First-principles data

crystal  symmetry  functional  result
Li₂PdTeO₆  R3  r²SCAN  volumetric mass density 5.28 g/cm^3; E_hull (compound itself excluded from the hull) -31 meV/atom; E_coh per atom 4.00 eV per atom
ScTi₂AlC₄  Immm  r²SCAN  volumetric mass density 4.32 g/cm^3; E_coh per atom 6.45 eV per atom; N(EF) 0.36 per eV per atom